DFT results

BEEF-vdW predicts that Ba6NiZn (space group P-31c) has a density of states within about 0.4 eV of the Fermi level of 1.238 states/eV per atom.
r2SCAN+rVV10 gives Sr₄SiP₄ (space group P4₂/nmc, No. 137) an electron density of states mass of 1.1 m_e, an effective density of conduction states at 300 K of 3e+19 per cm³, a distance to the next conduction band of 0.41 eV, a hole mass of 1.2 m_e, a hole density of states mass of 2.8 m_e and an effective density of valence states at 300 K of 1.2e+20 per cm³.
r2SCAN+rVV10 with HSE06 band edges gives the H interstitial in AgLaCaTe₃ (space group P2₁/m, No. 11) (in the growth that favours it most) (remark: further charges may be stable) a formation energy with Fermi level at valence band top (charge +1) of 1.13 eV, a formation energy with Fermi level at valence band top (charge 0) of 1.99 eV and a formation energy with Fermi level at valence band top (charge -1) of 2.70 eV.
r2SCAN+rVV10 gives HfDy₃Tl₃S₈ (space group R3̄m, No. 166) (remark: 4f levels left out) an energy above hull of 9 meV/atom, a density of 6.42 g/cm³ and a formation energy with spin-orbit coupling of -1.713 eV/atom.
r²SCAN gives PdHf₆Sb₂ (space group P6̄2m, No. 189) a unscreened plasma energy of free electrons of 3.41 eV, a least unscreened plasma energy over polarisations of 1.52 eV, a lowest plasmon of 17.93 eV, a plasmonic quality −ε1/ε2 at 633 nm of 0.10, a sunlight absorbed by an opaque piece of 44 % and a daylight through a 10 nm film of 24 %.
r²SCAN predicts that Sc₂Ba₃O₅Te (space group P4/mmm, No. 123) (at 300 K) has a lattice thermal conductivity of 3.9 W/(m K), an isotopically pure lattice thermal conductivity of 3.9 W/(m K), a lattice thermal conductivity in 100 nm grains of 2.9 W/(m K), a lattice thermal diffusivity of 2.1 mm²/s, an isochoric heat capacity of 1.88 MJ/(m³ K) and a heat capacity weighted anharmonic linewidth percent of frequency of 2.3.
r²SCAN gives a TiHfN(010) slab (space group Cmmm, No. 65) (outermost layer Hf, subsurface Ti₂N₂) a work function of 3.58 eV.
r2SCAN+rVV10 predicts that PdNb₂Se₆ (space group C2/m, No. 12) has a mean Bader basin volume (Pd) of 18.6 Å³, a mean Bader basin volume (Nb) of 13.0 Å³ and a mean Bader basin volume (Se) of 25.9 Å³.
HSE06 predicts that interstitial N in amorphous TeO2 (mean over sites) (remark: this method failed its lab check; a learned potential made the glass) has a transition level above valence band (+1/-3) of 1.86 eV and a transition level below conduction band (+1/-3) of 2.06 eV.
r²SCAN predicts that RbO3 (space group P21/c) (remark: without LO-TO splitting) has a highest zone-center phonon frequency of 1087 cm⁻¹.
r²SCAN predicts that PtNi₃O (space group Pm3̄m, No. 221) has a bulk modulus of 168 GPa.
r2SCAN+U shifted to the HSE06 gap predicts that PaCrBiO₅ (space group C2/c, No. 15) has a calculated onset above band gap of 0.00 eV, an onset of direct absorption at 10 per μm of 1.27 eV, a direct absorption at 589 nm of 13 per μm and an efficiency of an ideal solar cell 0.5 μm thick by direct absorption of 28.8 %.
r²SCAN predicts that α-Nb₂CuO₆ (at 600 K) has a lattice thermal conductivity of 2.4 W/(m K), an isotopically pure lattice thermal conductivity of 2.4 W/(m K), a lattice thermal conductivity in 100 nm grains of 2.1 W/(m K), a lattice thermal diffusivity of 0.71 mm²/s, an isochoric heat capacity of 3.34 MJ/(m³ K) and a heat capacity weighted anharmonic linewidth percent of frequency of 4.8.
r²SCAN predicts that the (001) surface of CaSn2O5 (space group P-1) (ending in half a plane of Sn over O) has a filled surface states above valence top of 1.22 eV and a tensile surface stress averaged over directions of -1.5 N/m.
r²SCAN gives a neutral Ga monovacancy in ordered Sc₀.₅Ga₀.₅N (space group C2/m, No. 12) (32-atom cell, from the pure elements) a formation energy of 5.51 eV.
HSE06 predicts that ZnInLaTeSe₂ (space group Pm, No. 6) has a formation energy of -1.16 eV per atom.